formula; symmetry; functional; remark; total magnetic moment [μB/formula unit]
Fe6N; P-31m; PBEsol; another spin order may be lower; 11.65
Fe₃Mn₂Pt₄Au₃; P2/m, no. 10; HISS; another spin order may be lower; 12.97